Computed values

We ran SevenNet-l3i5 (machine-learned potential) on L12 PdAu3 (Pm-3m) and found that its cell volume V is 69.66 Å³ and its number of formula units Z is 1. We ran PBEsol on wurtzite AlAs (#186) and found that its unit cell volume (Z = 2) is 91.69 Å³. When Cr<sub>3</sub>IrN (#221) is calculated with PET-OMat-S (machine-learned potential), the unit cell volume (5 atoms) is 55.55 Å³. When Cu2BeSiTe4 (I-4) is calculated with r²SCAN, the volume of the unit cell (Z = 2) is 400.2 Å³.